r²SCAN run on Mg₂Pt₆B (P4/mmm) finished: mean Bader effective charge Q_B of Mg = 1.67 e, mean Bader effective charge Q_B of Pt = -0.62 e, mean Bader effective charge Q_B of B = 0.41 e